First-principles data

Within DFT (PBEsol), Ba2Y2Ge2O (I4/mmm, tetragonal) is found to have a unit cell volume of 372.0 Å³ and a number of atoms in the cell of 14.
Within MS2, cubic PbTiO3 is found to have a unit cell volume of 60.32 Å³, a number of formula units Z of 1 and a volume per atom of 12.06 Å³.